Simulation summary

Ni15Al4Sn (space group P4/mmm) by r²SCAN (remark: the magnetic order is undecided) -> total spin moment 3.89 μB/formula unit
MgTaC2 (space group R-3m) by r²SCAN -> total spin moment 0.00 μB/formula unit
LiSr3VO6 (space group R-3c) by GGA-PBEsol -> total spin moment 0.00 μB/formula unit
LiGaSeS (space group Cc) by HSE -> total spin moment 0.00 μB/formula unit
V2Rh3Pd3 (space group Pmmm) by r²SCAN -> total spin moment 0.25 μB/formula unit
Ta4TiVO12 (space group Cm) by BEEF-vdW (remark: another spin order may be lower) -> total spin moment 4.33 μB/formula unit
ScZrZn3 (space group Cmcm) by r²SCAN -> total spin moment 0.00 μB/formula unit
La4IrCu3 (space group Pmm2) by r²SCAN -> total spin moment 0.4 μB/formula unit
Li9Sm3Zn4 (space group P4/mmm) by GGA-PBEsol (remark: 4f moments left out) -> total spin moment 0.00 μB/formula unit
pyrophanite (TiMnO3) by HSE (remark: not the ground state) -> total spin moment 5.0 μB/formula unit
BaAl2C2 (space group P21/m) by r²SCAN -> total spin moment 0.00 μB/formula unit
LiTaN2 (space group I41/amd) by GGA-PBE -> total spin moment 0.00 μB/formula unit
Li2Ca2(CO3)3 (space group R3) by r²SCAN -> total spin moment 0.00 μB/formula unit
HgSn2Se3 (space group C2/m) by r²SCAN+rVV10 -> total spin moment 0.00 μB/formula unit
Li5AlSi2 (space group P-6m2) by GGA-PBE -> total spin moment 0.00 μB/formula unit
Yb2CdS4 (space group Fd-3m) by OFR2 (remark: in its own antiferromagnetic order) -> total spin moment 0.00 μB/formula unit
GeIrF8 (space group P2/c) by r²SCAN+rVV10 (remark: the magnetic order is undecided) -> total spin moment 0.00 μB/formula unit
L10 NiFe (space group P4/mmm) by GGA-PBE -> total spin moment 3.25 μB/formula unit
Li3Sc7Ge4Mo12S42 (space group P1) by r²SCAN -> total spin moment 0.00 μB/formula unit
corundum-type Mg4Nb2O9 by HSE -> total spin moment 0.00 μB/formula unit
Ge2MnReO6 (space group Fm-3m) by GGA-PBEsol (remark: doubtful; another spin order may be lower) -> total spin moment 1.35 μB/formula unit
Ba3FeGe5O14 (space group P1) by PBE+U (remark: another spin order may be lower) -> total spin moment 4.00 μB/formula unit
Na5Ag2Cl7 (space group R-3m) by r²SCAN+rVV10 -> total spin moment 0.00 μB/formula unit
Cs3SbSe3 (space group P213) by r²SCAN+rVV10 -> total spin moment 0.00 μB/formula unit